Calculated properties

At the Vashishta (force field) level, 21H-silicon carbide (P3m1) (-2% biaxial strain in the (0001) plane) shows an energy difference ΔE with respect to the unstrained lattice of 12.41 meV per atom and a mean in-plane stress σ<sub>∥</sub> (positive = tensile) of -9.978 GPa.
At the DFT-PBEsol level, HgTe (P42/mnm) (+1.5% biaxial strain in the (001) plane) shows an energy difference ΔE with respect to the unstrained lattice of 2.600 meV per atom and a mean in-plane stress σ<sub>∥</sub> (positive = tensile) of 0.760 GPa.
According to mBEEF, RbLi2SbBr6 (No. 148) (-0.8% biaxial strain in the (0001) plane) has an energy difference ΔE with respect to the unstrained lattice of 0.461 meV per atom and a mean in-plane stress σ<sub>∥</sub> (positive = tensile) of -0.193 GPa.
At the DFT-PBEsol level, Pb<sub>3</sub>SnMgTe<sub>5</sub> (R3m) (-3% uniaxial strain along [11-20]) shows an energy difference ΔE with respect to the unstrained lattice of 4.559 meV per atom and a uniaxial stress σ (positive in tension) of -1.541 GPa.